Calculations on trigonal CdZn₂S₃ (#156) with Stillinger-Weber (force field) yield a conventional cell volume (Z = 1) of 128.1 Å³.
Calculations on HfNI (R-3m) with r2SCAN+rVV10 yield a conventional cell volume (hexagonal axes, 18 atoms) of 370.6 Å³.
With r2SCAN+rVV10, we obtain for triclinic C₁₃H₁₄ClN₃O₃Pt (#2) a conventional cell volume (Z = 2) of 679.0 Å³.
With r2SCAN+rVV10, we obtain for rhombohedral CaPb₂I₆ (#166) a conventional cell volume (hexagonal axes, 27 atoms) of 1127 Å³ and a volume per atom of 41.74 Å³.
With r2SCAN, we obtain for NaPVO4 (I-4) a conventional cell volume (Z = 2) of 196.8 Å³.
With r2SCAN, we obtain for Lu3Sc3Al2N (Fmm2) a conventional cell volume of 746.7 Å³, a number of atoms in the cell of 36 and a volume per atom of 20.74 Å³.
Calculations on monoclinic Sr₂CaMgC₄O₁₂ (#6) with PBE yield a conventional cell volume (20 atoms) of 243.0 Å³ and a volume per atom of 12.15 Å³.
Calculations on rhombohedral MgCrTi(PO₄)₃ (#161) with r2SCAN+U yield a conventional cell volume (hexagonal axes) of 1285 Å³, a number of atoms in the cell of 108 and a volume per atom of 11.90 Å³.
Calculations on tetragonal Mo₄CoPtNi₂ (#123) with r2SCAN (remark: doubtful) yield a conventional cell volume of 108.2 Å³ and a number of atoms in the cell of 8.
Calculations on hexagonal Pt₅Sn (#189) with optB86b-vdW yield a conventional cell volume (6 atoms) of 96.68 Å³.
Calculations on orthorhombic SbAsO₃ (#61) with r2SCAN+rVV10 yield a conventional cell volume of 648.8 Å³ and a number of atoms in the cell of 40.
Calculations on rhombohedral Ga₃Al₂P₄Bi (#160) with PET-MAD-S 1.6 (machine-learned potential) yield a conventional cell volume (hexagonal axes, Z = 3) of 669.9 Å³.
With optB88-vdW, we obtain for tetragonal ordered Cs₀.₅Rb₀.₅LiSe (#99) a conventional cell volume (6 atoms) of 167.8 Å³ and a volume per atom of 27.97 Å³.
Calculations on cubic LiOsSn₂O₆ (#225) with r2SCAN yield a conventional cell volume of 475.1 Å³, a number of formula units Z of 4 and a volume per atom of 11.88 Å³.
Calculations on delafossite CuTaN2 (R-3m) with PBE yield a conventional cell volume (hexagonal axes, Z = 3) of 151.4 Å³.
Calculations on orthorhombic LaPdSi₂ (#63) with CHGNet 0.3.0 (machine-learned potential) yield a conventional cell volume (Z = 4) of 316.4 Å³.